{"formula": "Sc4Ag4Te7Se", "sg": "R3m", "xc": "DFT-PBEsol", "volume of the unit cell (hexagonal axes) [Å³]": 1218, "number of atoms in the cell": 48}
{"formula": "Ba4Ta6O19", "sg": "I23", "xc": "r²SCAN+rVV10", "cell volume V [Å³]": 878.1, "number of atoms in the cell": 58}
{"formula": "Zr4Au2C3", "sg": "R-3m", "xc": "DFT-r2SCAN", "unit cell volume (hexagonal axes, Z = 3) [Å³]": 419.9, "volume per atom [Å³]": 15.55}
{"formula": "NbV3O8", "sg": "Cm", "xc": "DFT-HSE06", "unit cell volume (Z = 2) [Å³]": 290.2}
{"formula": "MnMoN2", "sg": "P63/mmc", "xc": "DFT-r2SCAN", "volume of the conventional unit cell (8 atoms) [Å³]": 79.84}
{"formula": "In2GaAlSe4", "sg": "C2", "xc": "PET-MAD-S 1.6 (machine-learned potential)", "volume of the conventional unit cell [Å³]": 449.6, "number of formula units Z": 2}
{"formula": "HfMo3O6", "sg": "R-3", "xc": "DFT-r2SCAN", "unit cell volume (hexagonal axes) [Å³]": 797.4, "number of formula units Z": 6, "volume per atom [Å³]": 13.29}
{"formula": "Li3Pt2As", "sg": "I41/amd", "xc": "DFT-r2SCAN", "cell volume (24 atoms) [Å³]": 323.3}
{"formula": "UTi2", "sg": "R3m", "xc": "r²SCAN+D4", "unit-cell volume (hexagonal axes, 9 atoms) [Å³]": 165.2}
{"formula": "TaAlW6", "sg": "P4/mmm", "xc": "mBEEF", "unit cell volume [Å³]": 124.0, "number of formula units Z": 1}
{"formula": "BiSbSTe2", "sg": "Cm", "xc": "PET-OMAD-S (machine-learned potential)", "cell volume V (20 atoms) [Å³]": 597.4, "volume per atom [Å³]": 29.87}
{"formula": "ordered Zr0.25Ti0.75Se2", "sg": "P-4m2", "xc": "DFT-r2SCAN", "unit-cell volume (12 atoms) [Å³]": 290.5}